Calculated properties

With r2SCAN with HSE06 band edges, we obtain for a substitutional Si impurity at the Ga site in BaGaSnH in P3m1 (in equilibrium with the phases into which the crystal would decompose) a formation energy with Fermi level in mid gap of 0.60 eV.

With r2SCAN+rVV10, we obtain for YAgMgTe$_{3}$ in P2$_{1}$/m a band centre from the valence band top (filled shells, Te 5p) of -2.43 eV.

Calculations on Amm2 BaTiO3(010) on P4/nmm SnO(001) with r2SCAN+rVV10 yield a work of separation of 0.37 J/m², a shortest distance across of 3.27 Å and an interface dipole of -0.24 eV.

Calculations on TiRu(100) [Pm$\bar{3}$m]/RbBr(100) [Fm$\bar{3}$m] with r2SCAN+rVV10 yield a shortest distance across of 2.91 Å and an interface dipole of 1.92 eV.

Calculations on conduction-band electrons in Cs$_{2}$Li$_{2}$TiO$_{4}$ in P$\bar{1}$ with r2SCAN+SOC yield a Seebeck coefficient at 600 K (doping 1e+18 per cm³) of -540 μV/K, a Seebeck coefficient at 600 K (doping 1e+19 per cm³) of -344 μV/K, a Seebeck coefficient at 600 K (doping 1e+20 per cm³) of -162 μV/K and a Seebeck coefficient at 600 K (doping 1e+21 per cm³) of -46 μV/K.

Calculations on Pt$_{2}$IrO$_{6}$ in C2/m with r2SCAN+rVV10 yield a highest phonon frequency of 638 cm-1, a highest longitudinal phonon frequency at gamma of 625 cm-1, a mean phonon frequency of 416 cm-1, a Debye temperature of the mean phonon frequency of 798 K, a widest phonon gap of 77 cm-1 and a zero point energy of 77.3 meV/atom.

Calculations on Li$_{3}$Pm$_{2}$DyS$_{6}$ in C2/m with r2SCAN yield an electron effective mass of 0.48 electron masses.

With HSE06, we obtain for CsRbSiSe$_{3}$ in C2/m a calculated least direct gap of 3.21 eV and a calculated band gap with spin-orbit coupling of 3.06 eV.

With r2SCAN, we obtain for ScZrAu$_{2}$ in Pm a plasma frequency of 3.20 eV, a rms Fermi velocity of 3.52 ×10⁵ m/s, a resistivity times mean free path of 18.3 ×10⁻¹⁶ Ω m², a lowest plasma frequency of 2.00 eV, a highest plasma frequency of 4.38 eV and a resistivity times mean free path along best axis of 10.1 ×10⁻¹⁶ Ω m².

With r2SCAN+U, we obtain for BaMn(PO$_{4}$)$_{2}$ in P$\bar{3}$ a formation energy of -2.6 eV per atom.

Calculations on Fe$_{2}$B$_{7}$ in Pbam with r2SCAN (remark: the magnetic order is undecided) yield a largest atomic moment of 1.25 μB, a magnetisation of 0.00 T, a size of the spin polarisation at Fermi level of 0.00 % and a lead of parallel spins over the best other order of -27 meV per magnetic atom.

With PBEsol+DMFT at 600 K with a fixed double counting, paramagnetic, we obtain for Ni$_{2}$Pd$_{3}$ in I4/mmm (double counting: fixed, kelvin: 600) a paramagnet's gap by DMFT of 0.0 eV, a paramagnet's largest lasting local moment along one axis by DMFT of 0.70 μB and a largest instantaneous local moment along one axis by DMFT of 1.06 μB.

With r2SCAN, we obtain for the Sr/4H-SiC(000$\bar{1}$) interface an interface energy of 1.31 J/m².

With SCAN, we obtain for Ba$_{6}$SbB$_{3}$S$_{12}$ in P2$_{1}$/c a formation energy of -1.6 eV per atom.

Calculations on Ba4GeSb4 in P-43n with r2SCAN+rVV10 yield a bulk modulus of 34 GPa.

Calculations on ZrMoS2Te2 in P3m1 with r2SCAN+rVV10 yield a lowest optical phonon at the zone centre (negative if imaginary) of 23.03 cm⁻¹.

Calculations on Ag$_{9}$BS$_{6}$ in P1 with r2SCAN+SOC yield a valence spin splitting of 35 meV, a conduction spin splitting of 0.00 meV and a conduction spin splitting coefficient α of 0.06 eV Å.

With PBEsol, we obtain for Ta$_{2}$CrFe in Fm$\bar{3}$m a density of states within about 0.4 eV of the Fermi level of 0.669 states/eV per atom.

With r2SCAN+SOC, we obtain for Fr$_{2}$BrCl$_{7}$ in I4/mmm a r2SCAN gap with the coupling of 2.14 eV.

With r2SCAN+rVV10, we obtain for Ho$_{2}$O$_{2}$Se(0001) [P$\bar{3}$m1]/KHgF$_{3}$(100) [Pm$\bar{3}$m] a work of separation of 1.56 J/m², a shortest distance across of 2.08 Å and an interface dipole of 0.16 eV.

With r2SCAN, we obtain for LuYO$_{2}$(O$_{2}$) in Cm a percent change of axes for 1 percent of volume (a) of 0.32, a percent change of axes for 1 percent of volume (b) of 0.27 and a percent change of axes for 1 percent of volume (c) of 0.40.

Calculations on the (001) surface of D022 TaPt3 in I4/mmm with r2SCAN yield a work function of 4.6 eV.

With r2SCAN+rVV10, we obtain for Y2Ti2O5Te2 in I4/mmm a reflectance (450 nm) of 26 %, a reflectance (550 nm) of 27 %, a reflectance (633 nm) of 25 % and a reflectance (650 nm) of 24 %.

With r2SCAN+rVV10 with HSE06 band edges, we obtain for Si on Se's site in SiSe2 in I-42d (in the growth that favours it most) a formation energy with Fermi level at valence band top (charge +2) of 1.11 eV, a formation energy with Fermi level at valence band top (charge +1) of 1.53 eV, a formation energy with Fermi level at valence band top (charge 0) of 2.38 eV, a formation energy with Fermi level at valence band top (charge -1) of 4.15 eV and a formation energy with Fermi level at valence band top (charge -2) of 7.10 eV.

Calculations on Pnma Ni2Si(101) on P63/mmc Li3As(0001) with r2SCAN+rVV10 (remark: this method failed a lab check: work of separation) yield a work of separation of 1.35 J/m².

With PBEsol, we obtain for NaFeO6Br in P312 a formation energy of -0.7 eV per atom.

Calculations on monoclinic Ag2CuSnSe3S in Cm, monoclinic with r2SCAN+rVV10 yield a volume of 24 Å³ per atom.

With HSE06+D3(BJ), we obtain for TiTaSe in P4/nmm a volume of 17 Å³ per atom.

Calculations on rhombohedral Tl2RhCl6 in R-3, no. 148 with r2SCAN+rVV10 yield a states at Fermi level with spin-orbit coupling of 0.56 per eV per atom.

With r2SCAN, we obtain for CrZn5 in P-62m a formation energy of 0.0 eV per atom.

Calculations on NiAlGe in F$\bar{4}$3m (+2.4% uniaxial strain along [110]) with r2SCAN (remark: without LO-TO splitting) yield a highest zone-center phonon of 295 cm⁻¹.

With r2SCAN, we obtain for La2Ni3PtSi4 in P-4m2 a mean Bader basin volume (La) of 19.6 Å³, a mean Bader basin volume (Ni) of 14.5 Å³, a mean Bader basin volume (Pt) of 22.4 Å³ and a mean Bader basin volume (Si) of 15.1 Å³.